HfNbO4 (C2/m); r²SCAN; unit cell volume 330.3 Å³; number of formula units Z 4